According to DFT-r2SCAN, LuO$_{4}$Y (space group Cm, monoclinic) has a max. thickness-shear k² of 0.6 %, a maximum effective transverse piezoelectric coefficient e$_{31}$,f of 0.28 C/m² and a highest figure of merit for piezoelectric energy harvesting of 0.8 GPa.
According to DFT-r2SCAN, Sc11Nb3O24 (space group P1) has a max. thickness-shear k² of 1.9 %, a maximum effective transverse piezoelectric coefficient e$_{31}$,f of 0.88 C/m² and a highest figure of merit for piezoelectric energy harvesting of 2.8 GPa.
At the DFT-r2SCAN level, CaO$_{6}$Sc$_{2}$Ti (space group R3, rhombohedral) shows a max. thickness-shear k² of 2.8 %, a maximum effective transverse piezoelectric coefficient e$_{31}$,f of 0.79 C/m² and a highest figure of merit for piezoelectric energy harvesting of 3.4 GPa.
At the DFT-r2SCAN level, Ca2WO5 (space group C2) shows a max. thickness-shear k² of 11.4 %, a maximum effective transverse piezoelectric coefficient e$_{31}$,f of 0.89 C/m² and a highest figure of merit for piezoelectric energy harvesting of 11.1 GPa.
According to DFT-r2SCAN, tetragonal perovskite O$_{3}$SnTi (space group P4mm, tetragonal) has a max. thickness-shear k² of 53.5 %, a maximum effective transverse piezoelectric coefficient e$_{31}$,f of 3.77 C/m² and a highest figure of merit for piezoelectric energy harvesting of 28.9 GPa.
At the DFT-r2SCAN level, Ba3(BO3)(PO4) (space group P63mc) shows a max. thickness-shear k² of 0.0 %, a maximum effective transverse piezoelectric coefficient e$_{31}$,f of 0.13 C/m² and a highest figure of merit for piezoelectric energy harvesting of 0.2 GPa.
At the DFT-r2SCAN level, NbPt$_{2}$Sn$_{2}$Y (space group Pmn2$_{1}$, orthorhombic) shows a max. thickness-shear k² of 0.2 %, a maximum effective transverse piezoelectric coefficient e$_{31}$,f of 0.13 C/m² and a highest figure of merit for piezoelectric energy harvesting of 0.09 GPa.
At the PBEsol+U level, O$_{8}$SnV$_{3}$ (space group P1, triclinic) shows a max. thickness-shear k² of 3.1 %, a maximum effective transverse piezoelectric coefficient e$_{31}$,f of 1.18 C/m² and a highest figure of merit for piezoelectric energy harvesting of 6.0 GPa.
According to r2SCAN+rVV10 and r2SCAN, ZnGaAlTe3Se (space group P1) has a max. thickness-shear k² of 0.2 %, a maximum effective transverse piezoelectric coefficient e$_{31}$,f of 0.07 C/m² and a highest figure of merit for piezoelectric energy harvesting of 0.06 GPa.
At the r2SCAN+U and HSE06 level, Cr$_{2}$MnNiO$_{6}$ (space group R3, rhombohedral) shows a max. thickness-shear k² of 0.5 %, a maximum effective transverse piezoelectric coefficient e$_{31}$,f of 0.38 C/m² and a highest figure of merit for piezoelectric energy harvesting of 1.5 GPa.
According to r2SCAN+rVV10 and r2SCAN, C$_{2}$H$_{6}$KN$_{4}$O$_{4}$P (space group Fdd2, orthorhombic) has a max. thickness-shear k² of 1.3 %, a maximum effective transverse piezoelectric coefficient e$_{31}$,f of 0.08 C/m² and a highest figure of merit for piezoelectric energy harvesting of 0.16 GPa.